DFT results

At the rev-vdW-DF2 level, ZrHf₃S₈ (space group C2/m, no. 12) shows a unit cell volume of 549.9 Å³ and a number of formula units Z of 2.

At the GGA-PBE level, hcp Pt (space group P6₃/mmc, no. 194) shows a unit cell volume of 31.46 Å³, a number of atoms in the cell of 2 and a volume per atom of 15.73 Å³.